Simulation summary

Task: estimate the r²SCAN+rVV10 result for VTeSe (C2/m).
Answer: nearest neighbours (V–Se) 2.46 Å and nearest neighbours (V–Te) 2.76 Å

Task: estimate the r²SCAN with HSE06 band edges result for antisite Al on the Si sublattice in low carnegieite (NaAlSiO$_4$) (site at 0.22 0.05 0.37, multiplicity 4, Wyckoff letter a).
Answer: unpaired electrons (charge 0) 1 and unpaired electrons (charge -1) 0.00

Task: estimate the PET-OMat-S (machine-learned potential) result for Tl$_2$TeCl$_4$Br$_2$ (I4/mmm).
Answer: lowest optical phonon at the zone centre (negative if imaginary) -49.72 cm⁻¹

Task: estimate the RPA+ on r²SCAN's orbitals result for Si migration by the vacancy mechanism in ZnO (wurtzite, on Zn's site, paired with a vacancy of Zn, charge 0) (remark: this method missed its lab check).
Answer: migration barrier (within the (0 0 1) plane) 2.63 eV

Task: estimate the DFT-r2SCAN result for CsAlSi$_{16}$ (Fd$\bar{3}$m).
Answer: density 2.50 g/cm³, energy above competing phases 26 meV/atom and cohesive energy 4.38 eV/atom

Q: What does DFT-r2SCAN give for K$_3$Ca$_2$HgF$_9$ (P$\bar{3}$m1)?
A: The volume is 17.6 Å³/atom.

Q: What does DFT-r2SCAN give for Ti4C3P (P63/mmc)?
A: The nearest neighbours (Ti–C) is 2.11 Å and the nearest neighbours (Ti–P) is 2.51 Å.

Q: What does DFT-r2SCAN give for Zn2GeAs4 (Pnma)?
A: The mean Bader basin volume (Zn) is 15.7 Å³, the mean Bader basin volume (Ge) is 18.9 Å³ and the mean Bader basin volume (As) is 25.4 Å³.

Q: What does r²SCAN+rVV10 give for Na2Y(CO3)2(OH) (C2/c)?
A: The mean Bader basin volume (Na) is 8.7 Å³, the mean Bader basin volume (Y) is 11.9 Å³, the mean Bader basin volume (H) is 2.2 Å³, the mean Bader basin volume (C) is 3.2 Å³ and the mean Bader basin volume (O) is 15.5 Å³.

Q: What does r²SCAN with HSE06 band edges give for S vacancy in AgZn2InS4 (I-42m)?
A: The transition level above valence band (+2/0) is 0.78 eV and the transition level below conduction band (+2/0) is 1.40 eV.

Task: estimate the r²SCAN+rVV10 result for NiPdS$_4$ (C2/c) (T = 600 K).
Answer: frequency below which heat is carried (50%) 49 cm-1 and frequency below which heat is carried (90%) 145 cm-1

Q: What does r²SCAN+U give for Fe$_2$F$_5$·2H$_2$O (C2/c)?
A: The isochoric specific heat at 298 K is 0.917 J/(g K).

Q: What does r²SCANh give for double perovskite strontium aluminum tantalate (Fm$\bar{3}$m)?
A: The electronic permittivity is 3.87, the lowest optical vibration at Γ is 56 cm⁻¹ and the highest vibration at Γ, with the longitudinal shift is 881 cm⁻¹.

Q: What does MACE-MPA-0 (machine-learned potential) give for In$_2$PbI$_4$ (C2/m)?
A: The lowest optical phonon at the zone centre (negative if imaginary) is 25.61 cm⁻¹.

Task: estimate the DFT-r2SCAN result for MgTi$_3$C$_2$N$_2$ (R$\bar{3}$m).
Answer: net magnetic moment 0.00 μB/atom

Q: What does DFT-r2SCAN give for Mg$_2$InPN$_4$ (Pmn2$_1$) (T = 300 K)?
A: The cubic forces at classical thermal displacements percent of harmonic is 13, the four phonon percent of heat carrying phonons scattering is 2 and the tunnelling percent of conductivity is 1.

Q: What does DFT-HSE06 give for a missing Cd atom in Cd$_3$TeS$_2$ (Fdd2) (Wyck. 16b, frac. coords. 0.02 0.08 0.51)?
A: The transition level above valence band (+2/0) is 0.41 eV, the transition level below conduction band (+2/0) is 1.26 eV, the transition level above valence band (0/-1) is 0.94 eV, the transition level below conduction band (0/-1) is 0.74 eV, the transition level above valence band (-1/-2) is 0.98 eV and the transition level below conduction band (-1/-2) is 0.69 eV.

Q: What does DFT-r2SCAN give for Sc$_4$Ir$_2$Cu$_3$ (P$\bar{3}$m1)?
A: The width of hyperbolic range is 0.00 eV and the mean interband ε2 from 800 to 2500 nm is 45.

Task: estimate the DFT-r2SCAN result for Ca$_5$Au$_2$In (I4/mcm).
Answer: field gradient Vzz (In) 1.99 ×10²¹ V/m², field gradient's asymmetry (In) 0.00, quadrupole coupling size (In) 37.1 MHz and highest NQR line (In) 6.18 MHz

Task: estimate the DFT-PBEsol result for the (100) K$_5$H$_4$F surface (Immm) (3.9 Å slab).
Answer: surface energy 0.30 J/m2

Q: What does r²SCAN+rVV10 give for NaNbOCl$_4$ (C2)?
A: The hole mass (at 8° from c) is 1.2 m_e, the hole mass (at 8° from the normal to the bc plane) is 12 m_e and the hole mass (along b) is 34 m_e.

Task: estimate the DFT-r2SCAN result for HfReSi (P$\bar{6}$2m).
Answer: bulk modulus 232 GPa

Task: estimate the PET-OMat-S (machine-learned potential) result for InAl$_4$As$_4$Sb (I$\bar{4}$m2) (8 GPa).
Answer: volume 23.3 Å³/atom

Task: estimate the DFT-HSE06 result for ZnBe$_5$N$_4$ (P3m1).
Answer: computed least direct gap 4.32 eV

Q: What does r²SCAN+rVV10 give for NH$_4$AuBr$_3$ (Pmc2$_1$)?
A: The elastic constant (C11) is 81.2 GPa, the elastic constant (C12) is 11.4 GPa, the elastic constant (C13) is 13.7 GPa, the elastic constant (C22) is 22.3 GPa, the elastic constant (C23) is 16.5 GPa and the elastic constant (C33) is 27.8 GPa.

Q: What does r²SCAN+rVV10 give for C$_3$H$_{11}$ClNOP (P$\bar{1}$)?
A: The elastic constant (C45) is 0.4 GPa, the elastic constant (C46) is 0.6 GPa and the elastic constant (C56) is 1.1 GPa.

Task: estimate the r²SCAN+rVV10 result for SbTe$_2$Se$_6$ (C2/m).
Answer: mean Bader charge (Sb) 1.07 e, mean Bader charge (Te) 0.88 e and mean Bader charge (Se) -0.47 e

Q: What does DFT-r2SCAN give for La$_4$N$_2$S (C2/m)?
A: The permittivity at 633 nm (ε1) is 0.14 and the permittivity at 633 nm (ε2) is 5.5.

Q: What does DFT-r2SCAN give for BaAu$_{10}$Sb (Pmmm)?
A: The states at Fermi level with spin-orbit coupling is 0.36 per eV per atom.

Task: estimate the DFT-r2SCAN result for CaPbHgO$_4$ (P2/m).
Answer: r2SCAN gap without the coupling 0.66 eV

Task: estimate the DFT-r2SCAN result for Na6ZnS4 (P63mc).
Answer: shear modulus 16.2 GPa, Young's modulus 41.9 GPa, Poisson ratio 0.30, density 2.34 g/cm³, hydrostatic bulk modulus 34.1 GPa and universal anisotropy index 0.07

Task: estimate the DFT-r2SCAN result for Y$_3$Co$_7$Cu$_2$ (R$\bar{3}$m).
Answer: log moment slope with log volume 0.82 and hydrostatic bulk modulus 119 GPa